{"compound": "W2VB4", "space_group": "Immm", "method": "HSEsol", "cell volume V [Å³]": 126.8, "number of atoms in the cell": 14}
{"compound": "Cs2HgS", "space_group": "Fm-3m", "method": "r2SCAN+rVV10", "cell volume V (Z = 4) [Å³]": 576.6}